Computed values

Ti6Ta2Mo (P-3, #147) by r2SCAN → bulk modulus B 143 GPa
trimanganese silicide (Pm-3n, #223) by r2SCAN → bulk modulus B 81 GPa
Sn2Cd3Se2Te3 (C2/m, #12) by PET-OMAD-S (machine-learned potential) → bulk modulus B 51 GPa
Co2Sn3Se3 (R-3, #148) by r2SCAN → bulk modulus B 90 GPa